Task: estimate the r2SCAN result for tetragonal CaAl₄ (I4/mmm, no. 139).
Answer: width of the hyperbolic range of photon energy 0.16 eV, chroma C* 7, lightness L* 82, redness a* 2, yellowness b* -7 and least plasma energy over polarisations 2.95 eV

Q: What does r²SCAN+rVV10 give for CsCl-type LiHg (Pm-3m)?
A: The width of the hyperbolic range of photon energy is 0.00 eV, the chroma C* is 3, the lightness L* is 90, the redness a* is 1, the yellowness b* is -3 and the least plasma energy over polarisations is 8.53 eV.